First-principles data

| formula | space group | method | unit cell volume [Å³] | number of atoms in the cell | volume per atom [Å³] |
|---|---|---|---|---|---|
| Ti₈O₅N₃F₈ | Pm, no. 6 | r²SCAN | 275.0 | 24 | 11.46 |